Simulation summary

According to r²SCAN+U+rVV10, VK₂Cl₆ (space group Pnnm) has a calculated smallest valence-to-conduction band separation at the same k-point of 0.94 eV.
According to HSE06, Te₂O₅ (space group P2₁) has a calculated smallest valence-to-conduction band separation at the same k-point of 3.36 eV, a bandgap calculated with spin–orbit coupling (SOC) of 3.16 eV and a calculated smallest direct gap including spin–orbit coupling (SOC) of 3.36 eV.
At the HSE06 level, Na₂Be₄B₄O₁₁ (space group P1) shows a calculated smallest valence-to-conduction band separation at the same k-point of 6.83 eV.
According to HSE06, alpha-Sn2P2O7 (space group P21/c) has a calculated smallest valence-to-conduction band separation at the same k-point of 4.55 eV, a bandgap calculated with spin–orbit coupling (SOC) of 4.45 eV and a calculated smallest direct gap including spin–orbit coupling (SOC) of 4.52 eV.
According to HSE06, Ba₂NpO₁₀P₂ (space group C2/m) has a calculated smallest valence-to-conduction band separation at the same k-point of 3.72 eV.
At the r²SCAN+U+rVV10 level, Fe₂Bi₂O₅ (space group I4/mmm) shows a calculated smallest valence-to-conduction band separation at the same k-point of 1.50 eV.
At the HSE06 level, Ta₇Li₃O₁₉ (space group P6₃/m) shows a calculated smallest valence-to-conduction band separation at the same k-point of 4.58 eV, a bandgap calculated with spin–orbit coupling (SOC) of 4.34 eV, a crystal density of 7.90 g/cc and an energy above the convex hull of competing phases of 59 meV/atom.
At the r²SCAN+U level, Ti2O3 (space group C2/c) shows a calculated smallest valence-to-conduction band separation at the same k-point of 0.89 eV.
At the HSE06 level, SnBi₂Te₄ (space group R-3m) shows a calculated smallest valence-to-conduction band separation at the same k-point of 0.80 eV.
At the r2SCAN level, V₂GdPrO₈ (space group I-4m2) (remark: 4f levels left out) shows a calculated smallest valence-to-conduction band separation at the same k-point of 3.35 eV.
According to HSE06, ThPbCl₆ (space group R-3) has a calculated smallest valence-to-conduction band separation at the same k-point of 5.13 eV, a bandgap calculated with spin–orbit coupling (SOC) of 4.36 eV and a calculated smallest direct gap including spin–orbit coupling (SOC) of 4.42 eV.
According to HSE06, HgNa₄Sb₂ (space group R-3m) has a calculated smallest valence-to-conduction band separation at the same k-point of 1.48 eV, a bandgap calculated with spin–orbit coupling (SOC) of 1.05 eV and a calculated smallest direct gap including spin–orbit coupling (SOC) of 1.30 eV.
At the HSE06 level, C11H19Cl2FeN2PS (space group P-1) shows a calculated smallest valence-to-conduction band separation at the same k-point of 3.31 eV.
According to HSE06, URb₂Br₅F (space group Cm) has a calculated smallest valence-to-conduction band separation at the same k-point of 3.27 eV.
At the r²SCAN+D3 level, MgCs₂Ge₃Se₈ (space group P2₁2₁2₁) shows a calculated smallest valence-to-conduction band separation at the same k-point of 1.93 eV. As measured, MgCs2Ge3Se8 (P212121) has a band gap of 2.04 eV (orthorhombic).
According to HSE06, AlInAs₂ (space group R3m) has a calculated smallest valence-to-conduction band separation at the same k-point of 1.39 eV, a bandgap calculated with spin–orbit coupling (SOC) of 1.26 eV and a calculated smallest direct gap including spin–orbit coupling (SOC) of 1.26 eV.
According to r2SCAN, Mo₄ErNa₅O₁₆ (space group I4₁/a) (remark: 4f levels left out) has a calculated smallest valence-to-conduction band separation at the same k-point of 4.24 eV.
At the HSE06+D3 level, GeSi2Te5 (space group P21/c) shows a calculated smallest valence-to-conduction band separation at the same k-point of 1.19 eV and a crystal density of 5.41 g/cc.
At the r2SCAN level, Nb₂RaK₂O₇ (space group I4/mmm) shows a calculated smallest valence-to-conduction band separation at the same k-point of 2.07 eV and a bandgap calculated with spin–orbit coupling (SOC) of 1.61 eV.
At the HSE06 level, PrCeNa₂Se₄ (space group P2/m) (remark: 4f levels left out) shows a calculated smallest valence-to-conduction band separation at the same k-point of 2.69 eV.
At the HSE06 level, RbNTeO₃F₄ (space group P-1) shows a calculated smallest valence-to-conduction band separation at the same k-point of 5.45 eV, a bandgap calculated with spin–orbit coupling (SOC) of 5.42 eV and a calculated smallest direct gap including spin–orbit coupling (SOC) of 5.44 eV.
According to HSE06, La3YO6 (space group R-3) has a calculated smallest valence-to-conduction band separation at the same k-point of 5.40 eV, a crystal density of 5.75 g/cc and an energy above the convex hull of competing phases of 1 meV/atom.
At the r2SCAN level, Hf₇Ca₂O₁₆ (space group R-3) shows a calculated smallest valence-to-conduction band separation at the same k-point of 5.00 eV and a bandgap calculated with spin–orbit coupling (SOC) of 4.90 eV.
At the HSE06 level, K3Th2NpN6 (space group C2/m) shows a calculated smallest valence-to-conduction band separation at the same k-point of 2.17 eV, a bandgap calculated with spin–orbit coupling (SOC) of 1.85 eV and a calculated smallest direct gap including spin–orbit coupling (SOC) of 1.85 eV.
At the HSE06 level, Mg₂CsP₃O₁₀ (space group Pbcn) shows a calculated smallest valence-to-conduction band separation at the same k-point of 6.85 eV.
According to HSE06, Bi₂AgYS₅ (space group Cmc2₁) has a calculated smallest valence-to-conduction band separation at the same k-point of 1.50 eV, a bandgap calculated with spin–orbit coupling (SOC) of 1.17 eV and a calculated smallest direct gap including spin–orbit coupling (SOC) of 1.17 eV.
At the HSE06 level, CdNa₄OF₄ (space group P4₂/m) shows a calculated smallest valence-to-conduction band separation at the same k-point of 4.07 eV and a bandgap calculated with spin–orbit coupling (SOC) of 3.41 eV.
At the HSE06 level, C₁₂H₁₆N₃O₂ (space group C2/c) shows a calculated smallest valence-to-conduction band separation at the same k-point of 2.93 eV.
At the HSE06 level, RuCu₂Sr₃O₉ (space group P-3m1) shows a calculated smallest valence-to-conduction band separation at the same k-point of 0.86 eV.
According to HSE06, VCe₂K₃S₆ (space group C2/m) has a calculated smallest valence-to-conduction band separation at the same k-point of 1.54 eV.
At the HSE06 level, CuZnAs2O7 (space group P21/c) shows a calculated smallest valence-to-conduction band separation at the same k-point of 4.31 eV.
According to HSEsol, BeZn₅Se₄Br₄ (space group P-42m) has a calculated smallest valence-to-conduction band separation at the same k-point of 3.42 eV, a crystal density of 4.62 g/cc and an energy above the convex hull of competing phases of 20 meV/atom.